Calculated properties

compound & symmetry & theory & result \\
\hline
Al₂ZnSi & P4/mmm & r²SCAN+rVV10 & total spin moment per formula unit 0.00 μB \\
Ca7Mn(O2)8 & P1 & r²SCAN0 & net moment 0.00 μB/formula unit \\
wurtzite GeSi & - & r²SCAN+rVV10 & net moment per formula unit 0.00 μB \\
InY₂La & P4/mmm & r2SCAN & magnetic moment 0.00 μB per formula unit \\
Mn₂Li₁₀O₇ & I4̄m2 & r2SCAN & total magnetic moment 0.00 μB per formula unit \\
AlTlTe₂ & I4/mcm & HSE06 & total magnetic moment 0.00 μB per formula unit \\
URa₂O₄ & Pbam & r²SCAN+U & magnetic moment per formula unit 0.00 μB \\
CuCaO₂ & C2/m & r²SCAN+U & magnetic moment 0.00 μB per formula unit \\
ThAsO₄Cl & Cmcm & r2SCAN & total magnetic moment 0.00 μB per formula unit \\
In₅RhCe & P4/mmm & LDA & magnetic moment 0.65 μB/formula unit \\
OsRu₂Ti₃P₃ & Amm2 & r²SCAN+rVV10 & total spin moment 0.00 μB per formula unit \\
Ac2NCl3 & Ibam & r²SCAN+rVV10 & magnetic moment per formula unit 0.00 μB \\
TlTaOI4 & C2/m & r²SCAN+rVV10 & net magnetic moment per f.u. 0.00 Bohr magnetons \\
Al₂BaH₈ & R3̄m & r2SCAN & total spin moment 0.00 μB/formula unit \\
SrBa₂Si₃O₉ & C2/c & r2SCAN & total magnetic moment 0.00 μB/formula unit \\
GaZnAgTe₃ & Cm & r²SCAN+rVV10 & magnetic moment 0.00 μB/formula unit \\